Calculated properties

| compound | symmetry | method | result |
|---|---|---|---|
| CoNi2Al3 | P-3m1 | r2SCAN+rVV10 | volume of the unit cell 69.18 Å³; number of formula units Z 1; volume per atom 11.53 Å³ |
| CsPbI3 | Cmcm | PET-MAD-S 1.6 (machine-learned potential) | cell volume (Z = 4) 931.5 Å³ |